First-principles data

TaNbRhIr (I-4m2) / r2SCAN / Ta quadrupolar asymmetry parameter ηQ 0.00 / Nb quadrupolar asymmetry parameter ηQ 0.00
Pt4NbMg3 (P4/mmm) / r2SCAN / Nb quadrupolar asymmetry parameter ηQ 0.00
PtMgSr2O6 (Fm-3m) / r2SCAN / O quadrupolar asymmetry parameter ηQ 0.01 / magnitude of the O quadrupole coupling constant 6.11 MHz / O NQR frequency ν_NQR (highest line) 1.83 MHz
Ni2RhPt (I4/mmm) / r2SCAN / Rh quadrupolar asymmetry parameter ηQ 0.00
HfNb4Ir5 (P4/mmm) / r2SCAN / Hf quadrupolar asymmetry parameter ηQ 0.00
BiAu2Ca5 (I4/mcm) / r2SCAN / Bi quadrupolar asymmetry parameter ηQ 0.00
Sn2Pt9Ta (P4/mmm) / r2SCAN / Ta quadrupolar asymmetry parameter ηQ 0.00 / Vzz at the Sn nucleus 1.44 ×10²¹ V/m² / Sn quadrupolar asymmetry parameter ηQ 0.00